We ran DFT-r2SCAN on IrPtSn2 in P-3m1 and found that its absorption of a small sphere in water (400 to 700 nm) is 19 μm²/μm³ and its absorption of a small sphere in water (700 to 1350 nm) is 7.3 μm²/μm³.